Computed values

Au2Sb (space group P63/mmc), (0001) surface, 8.6 Å film | LDA | work function 4.34 eV
MgIrO4 (space group P2_1/c) | r2SCAN | bulk over shear modulus 2.12 | longitudinal sound speed 6.16 km/s | transverse sound speed 3.31 km/s | mean sound speed 3.70 km/s | Debye temperature 498 K | minimum lattice thermal conductivity 1.5 W/(m K)